First-principles data

Formula  Space group  Theory  Remark  Result  experiment
amorphous Hf39Zr27La26Al8 oxynitride with 42% N  -  r2SCAN+rVV10  a learned potential made the glass  density 7.153 g/cm³; Young's modulus of elasticity 116.786 GPa; average cation coordination 5.766; average bond length 2.225 Å; per-atom formation energy -2.789 eV per atom  -
monoclinic Cs12Ag5BiAuTa5Te22Se2  C2  r2SCAN+rVV10  -  density 5.57 g/cm³; signed distance to the hull of all other phases (positive above) 35 meV per atom; cohesive energy per atom 3.55 eV per atom  -
amorphous 24.2Ta2O5-41TiO2-34.8ZrO2 (mol%)  -  r2SCAN+rVV10  a learned potential made the glass  density 6.163 g/cm³; Young's modulus of elasticity 113.854 GPa; average cation coordination 5.941; average bond length 2.016 Å; per-atom formation energy -3.278 eV per atom  -
Zr3Co  Cmcm  r2SCAN  -  density 6.93 g/cm³; signed distance to the hull of all other phases (positive above) 24 meV per atom; cohesive energy per atom 5.58 eV per atom; DOS(E_F) 0.98 per eV per atom  density 7.07 g/cm³ (PuBr3 (BRe3) type)
amorphous 72.6SiO2-24.2Al2O3-3.2B2O3 (mol%)  -  r2SCAN+rVV10  a learned potential made the glass  density 2.38 g/cm³  -
tetragonal LiSc3Se4  I4/mmm  r2SCAN  -  density 4.71 g/cm³; signed distance to the hull of all other phases (positive above) 7 meV per atom; cohesive energy per atom 4.81 eV per atom; DOS(E_F) 0.43 per eV per atom  -
Ag6W3O8(TeO3)4  C2/c  r2SCAN  -  density 7.05 g/cm³  -
cubic CaY6Te8  Fm-3m  r2SCAN+rVV10  -  density 5.74 g/cm³; signed distance to the hull of all other phases (positive above) 24 meV per atom; cohesive energy per atom 4.88 eV per atom; DOS(E_F) 0.32 per eV per atom  -
trigonal Zr2N2Te  P-3m1  r2SCAN  -  density 6.69 g/cm³; signed distance to the hull of all other phases (positive above) -59 meV per atom; cohesive energy per atom 6.28 eV per atom; DOS(E_F) 0.11 per eV per atom  -
rhombohedral Ta4Nb2MnFe6H3  R32  r2SCAN  -  density 10.93 g/cm³; signed distance to the hull of all other phases (positive above) 110 meV per atom; cohesive energy per atom 5.24 eV per atom; DOS(E_F) 0.63 per eV per atom  -
trigonal RbLaPbF6  P3  r2SCAN  -  density 6.226 g/cm³; average nearest-neighbor distance ⟨d_NN⟩ 2.504 Å; length of lattice vector a 6.641 Å; cell length c 3.810 Å; ⟨d_NN⟩ (Rb site, 9-fold coordination) 2.874 Å  -
GaNbO2  P-1  r2SCAN  -  density 5.55 g/cm³; signed distance to the hull of all other phases (positive above) 52 meV per atom; cohesive energy per atom 5.78 eV per atom; DOS(E_F) 0.12 per eV per atom  -
amorphous 80.2SiO2-19.8La2O3 (mol%)  -  r2SCAN+rVV10  a learned potential made the glass  density 3.91 g/cm³  -
amorphous Si77Ca23 oxide  -  r2SCAN+rVV10  a learned potential made the glass  density 2.51 g/cm³  -
ZrSn2Se4  Pbam  r2SCAN  -  density 5.04 g/cm³; signed distance to the hull of all other phases (positive above) 27 meV per atom; cohesive energy per atom 4.10 eV per atom  -
orthorhombic BiInS3  Cmc21  r2SCAN+D3(BJ)  -  density 5.218 g/cm³; average nearest-neighbor distance ⟨d_NN⟩ 2.524 Å; length of lattice vector a 4.061 Å; cell parameter along the b axis 20.07 Å; cell length c 6.557 Å; ⟨d_NN⟩ (Bi site, 6-fold coordination) 2.819 Å  -